First-principles data

compound & symmetry & case & theory & remark & result \\
\hline
MgHg$_3$Se$_4$ & P-43m & Se vacancy & DD-RSH-CAM & further charges may be stable & (+2/+1) level relative to the valence band maximum 1.02 eV; (+2/+1) level's depth below the conduction band minimum 0.01 eV; (+1/0) level relative to the valence band maximum 1.04 eV; (+1/0) level's depth below the conduction band minimum 0.00 eV \\
Ba$_2$NH & R-3m & interstitial Ba & HSE06 & further charges may be stable & (+2/+1) level relative to the valence band maximum 1.39 eV; (+2/+1) level's depth below the conduction band minimum 0.59 eV; (+1/0) level relative to the valence band maximum 1.56 eV; (+1/0) level's depth below the conduction band minimum 0.42 eV \\
CsTa3O6(SeO3)2 & P-3m1 & W on Ta's site, site 2d at 1/3 2/3 0.3 & HSE06 & further charges may be stable & (+1/-2) level relative to the valence band maximum 3.47 eV; (+1/-2) level's depth below the conduction band minimum 0.68 eV \\
CaMgSe$_2$ & R-3m & Pr substitutional on Ca & HSE06 & further charges may be stable; 4f levels left out & (+1/0) level relative to the valence band maximum 2.92 eV; (+1/0) level's depth below the conduction band minimum 0.44 eV; (0/-1) level relative to the valence band maximum 3.30 eV; (0/-1) level's depth below the conduction band minimum 0.06 eV \\
CeHf3O8 & P1 & Hf vacancy, site 1a at 0.48 0.51 0.95 & r2SCAN with HSE06 band edges & - & (+1/0) level relative to the valence band maximum 1.37 eV; (+1/0) level's depth below the conduction band minimum 2.29 eV; (0/-1) level relative to the valence band maximum 1.54 eV; (0/-1) level's depth below the conduction band minimum 2.12 eV; (-1/-2) level relative to the valence band maximum 1.60 eV; (-1/-2) level's depth below the conduction band minimum 2.05 eV \\
bixbyite In$_2$O$_3$ & Ia-3 & C substitutional on O adjacent to interstitial H & PBE0 & the host may rearrange around C_O–H_i(+5); C_O–H_i(+5) may not be converged; the host may rearrange around C_O–H_i(+3) & (+5/+3) level relative to the valence band maximum 2.06 eV \\
NaLiB$_2$N$_2$H$_{10}$ & P-1 & B vacancy, atomic position 2i: 0.36, 0.69, 0.7 & HSE06 & - & (+1/-1) level relative to the valence band maximum 4.12 eV; (+1/-1) level's depth below the conduction band minimum 1.44 eV \\
sinnerite (Cu$_6$As$_4$S$_9$) & - & N substitutional on S, 1a site at (0.25, 0.49, 1.01) & r2SCAN with HSE06 band edges & - & (0/-1) level relative to the valence band maximum 0.04 eV; (0/-1) level's depth below the conduction band minimum 1.07 eV \\
MgZn$_3$O$_4$ & Pmn2$_1$ & Cl substitutional on O, 2a site at (0, 0.17, 0.62) & r2SCAN with HSE06 band edges & - & (+1/0) level relative to the valence band maximum 3.15 eV; (+1/0) level's depth below the conduction band minimum 0.06 eV \\
Os$_2$Si$_3$ & Pbcn & interstitial H & r2SCAN with HSE06 band edges & - & (+1/0) level relative to the valence band maximum 1.42 eV; (+1/0) level's depth below the conduction band minimum 0.00 eV \\
Ga$_2$SbSe$_4$ & P4/nnc & Br substitutional on Se & r2SCAN+rVV10 with HSE06 band edges & - & (+1/-3) level relative to the valence band maximum 1.70 eV; (+1/-3) level's depth below the conduction band minimum 0.79 eV \\
Na5Pr4Si4O16F & I-4 & Cl on O's site, site 8g at 0.11 0.38 0.03 & DD-RSH-CAM & 4f levels left out & (+1/-1) level relative to the valence band maximum 6.69 eV; (+1/-1) level's depth below the conduction band minimum 1.65 eV \\
MgCdSi$_2$P$_4$ & I-4 & O substitutional on P & r2SCAN with HSE06 band edges & - & (+1/0) level relative to the valence band maximum 1.25 eV; (+1/0) level's depth below the conduction band minimum 0.86 eV; (0/-1) level relative to the valence band maximum 1.52 eV; (0/-1) level's depth below the conduction band minimum 0.59 eV \\
CdInSbTe & R3m & Y substitutional on Cd & r2SCAN+rVV10 with HSE06 band edges & - & (+1/0) level relative to the valence band maximum 0.81 eV; (+1/0) level's depth below the conduction band minimum 0.00 eV \\
monoclinic HfO$_2$ & - & interstitial K & HSE06 & further charges may be stable & (+1/0) level relative to the valence band maximum 5.18 eV; (+1/0) level's depth below the conduction band minimum 0.54 eV \\
Ba$_3$Te$_2$O$_9$ & P6$_3$/mmc & N substitutional on O, Wyckoff site 6h, x = 0.86, y = 0.71, z = 0.25 & HSE06 & - & (+1/0) level relative to the valence band maximum 1.02 eV; (+1/0) level's depth below the conduction band minimum 3.47 eV; (0/-1) level relative to the valence band maximum 2.19 eV; (0/-1) level's depth below the conduction band minimum 2.30 eV \\
Cu2ZnSiSe4 & Pmn21 & Si on Zn's site & HSE06 & further charges may be stable & (+2/+1) level relative to the valence band maximum 0.54 eV; (+2/+1) level's depth below the conduction band minimum 1.20 eV; (+1/0) level relative to the valence band maximum 0.71 eV; (+1/0) level's depth below the conduction band minimum 1.04 eV \\
α-quartz SiO$_2$ & P3$_2$21 & Ge substitutional on Si adjacent to a S substitutional on O & r2SCAN & the host may rearrange around Ge_Si–S_O(-2) & (-1/-2) level relative to the valence band maximum 6.01 eV \\
tetragonal LaOF & - & interstitial H & r2SCAN with HSE06 band edges & - & (+1/-1) level relative to the valence band maximum 3.43 eV; (+1/-1) level's depth below the conduction band minimum 2.93 eV \\
KH$_3$Se$_2$O$_8$ & P2$_1$/c & F substitutional on O, Wyck. 4e, frac. coords [0.38, 0.22, 0.88] & DD-RSH-CAM & - & (+1/-1) level relative to the valence band maximum 5.08 eV; (+1/-1) level's depth below the conduction band minimum 4.26 eV \\
AgInS$_2$ & Pna2$_1$ & Ag vacancy & HSE06 & - & (0/-1) level relative to the valence band maximum 0.08 eV; (0/-1) level's depth below the conduction band minimum 1.52 eV \\
2H-WS$_2$ & P6$_3$/mmc & B substitutional on S & r2SCAN+rVV10 with HSE06 band edges & - & (0/-1) level relative to the valence band maximum 0.09 eV; (0/-1) level's depth below the conduction band minimum 1.48 eV \\
Cu$_2$ScInO$_4$ & P-3m1 & Mg substitutional on Sc & r2SCAN with HSE06 band edges & further charges may be stable & (0/-1) level relative to the valence band maximum 0.35 eV; (0/-1) level's depth below the conduction band minimum 1.76 eV \\
Bi2Mo3O12 & P21/c & Bi vacancy, site 4e at 0.09 0.13 0.42 & r2SCAN with HSE06 band edges & further charges may be stable & (+3/+2) level relative to the valence band maximum 0.16 eV; (+3/+2) level's depth below the conduction band minimum 3.53 eV; (+2/+1) level relative to the valence band maximum 0.74 eV; (+2/+1) level's depth below the conduction band minimum 2.94 eV; (+1/-3) level relative to the valence band maximum 1.12 eV; (+1/-3) level's depth below the conduction band minimum 2.56 eV \\